{"compound": "AlNiScZn", "space_group": "F4̄3m, cubic", "method": "r²SCAN", "unscreened plasma energy of free electrons [eV]": 4.17, "lowest plasmon [eV]": 14.98, "plasmonic quality −ε1/ε2 at 633 nm": 0.17, "sunlight absorbed by an opaque piece [%]": 46, "daylight through a 10 nm film [%]": 35, "mean interband ε2 from 800 to 2500 nm": 31}
{"compound": "Ga₂InNi₉", "space_group": "P4/mmm, tetragonal", "method": "r²SCAN", "unscreened plasma energy of free electrons [eV]": 3.90, "least unscreened plasma energy over polarisations [eV]": 3.56, "lowest plasmon [eV]": 16.51, "plasmonic quality −ε1/ε2 at 633 nm": 0.55, "sunlight absorbed by an opaque piece [%]": 33, "daylight through a 10 nm film [%]": 22}
{"compound": "Al₁₀CaCu₂", "space_group": "Fmmm, orthorhombic", "method": "r²SCAN", "unscreened plasma energy of free electrons [eV]": 6.49, "least unscreened plasma energy over polarisations [eV]": 4.87, "lowest plasmon [eV]": 14.99, "plasmonic quality −ε1/ε2 at 633 nm": 0.85, "sunlight absorbed by an opaque piece [%]": 20, "daylight through a 10 nm film [%]": 12}
{"compound": "In₂IrNi", "space_group": "P4/mmm, tetragonal", "method": "r²SCAN", "unscreened plasma energy of free electrons [eV]": 5.11, "least unscreened plasma energy over polarisations [eV]": 4.73, "lowest plasmon [eV]": 11.67, "plasmonic quality −ε1/ε2 at 633 nm": 0.04, "sunlight absorbed by an opaque piece [%]": 43, "daylight through a 10 nm film [%]": 36}